First-principles data

FeSn2Ge (P-3m1); DFT-r2SCAN; crystal density 5.88 g/cm3; signed distance to the hull of all other phases (positive above) 79 meV/atom; energy of cohesion 3.71 eV per atom; DOS(E_F) 0.34 per eV per atom
Tl2HoErSe4 (P2/m); r2SCAN+rVV10; hole effective mass perpendicular to the ab plane 0.16 m_0; hole effective mass along a 0.46 m_0; b-axis hole mass m_h,b 0.46 m_0
LiLa2ReO6 (P21/c); r2SCAN and HSE06; frequency of the most intense IR-active phonon 300 1/cm; intensity of the strongest IR band 999 km/mol; total intensity of the IR-active modes 9632 km/mol; highest LO frequency of the IR-active modes 691 1/cm
CsAuPSe2S (C2/m); r2SCAN+rVV10 shifted to the HSE06 gap; refractive index at 589 nm nearly normal to the bc plane 2.37; n at 589 nm along the indicatrix axis 9° from the crystallographic c axis 2.58; index of refraction along b at a wavelength of 589 nm 2.64
A-type lanthanum oxide, nearest-neighbor V_La–Y_La pair; DFT-r2SCAN; metastable (2-/3-) charge transition level above the VBM 0.51 eV
RbLaSnSe3 (P21/m); r2SCAN+rVV10; electric field gradient V_zz at Rb -2.85 ×10²¹ V/m²; η of the EFG at Rb 0.29; absolute value of eQV_zz/h at the rubidium nucleus 9.19 MHz; max. NQR freq. (Rb) 4.66 MHz; electric field gradient V_zz at La 4.30 ×10²¹ V/m²; η of the EFG at La 0.48
erbium chloride (C2/m); r2SCAN+rVV10; a 6.743 Å; lattice parameter b 11.640 Å; unit cell dimension c 6.320 Å; lattice angle β 110.66 degrees
Ba4Sb2N (I4/mmm); r2SCAN+rVV10; lightness (L*) 63; CIE 1976 a* coordinate -6; b* coordinate in CIELAB colour space 0.00; C* value in CIELAB color space 6
Sn5O6 (P21/c); r2SCAN with spin–orbit coupling; Seebeck coefficient along the maximum-conductivity direction at zero doping and T = 900 K -921 uV/K; S (undoped, second-best conducting axis, 900 K) 308 uV/K; intrinsic S at T = 900 K along the principal axis with the smallest σ 531 uV/K
Mg2MnNbO6 (P1), evaluated at temperature T = 600 K; r2SCAN+U; 50% thermal conductivity accumulation frequency at 100 nm grain size 100 1/cm; 90% thermal conductivity accumulation frequency at 100 nm grain size 300 1/cm
D022 VPd3 (I4/mmm); DFT-r2SCAN; formation energy from the elements -0.3 eV per atom
RuIr2Co (Pmmm), all spins aligned parallel; DFT-PBEsol; atomic volume 13 Å³ per atom
film of L21 Co2FeAl (110) on perovskite YScO3 (001); r2SCAN+rVV10 with HSE06 band edges (remark: this method failed a lab check: a barrier's change between two metals on one substrate); electron Schottky barrier 3.08 eV; hole Schottky barrier 3.23 eV
ZrPt2Se5Te (Cm), nanosheet, layer count 3; HSE06+D3; calculated direct band gap 1.095 eV
BiAlBr6 (P-1), holes; HSE06 with spin–orbit coupling; peak relaxation-time-normalized power factor at 300 K 5.3 ×10¹⁰ W/(m K² s); peak relaxation-time-normalized power factor at 600 K 6.0 ×10¹⁰ W/(m K² s)
Zr3GeO8 (I-42m), N_O defect, Wyckoff position 8i (0.21, 0.21, 0.41); DFT-HSE06 (remark: further charges may be stable); (3+/2+) charge transition level above the VBM 1.49 eV; (3+/2+) charge transition level below the CBM 4.24 eV; (2+/+) charge transition level above the VBM 1.54 eV; (2+/+) charge transition level below the CBM 4.19 eV; (+/-) charge transition level above the VBM 2.04 eV; (+/-) charge transition level below the CBM 3.68 eV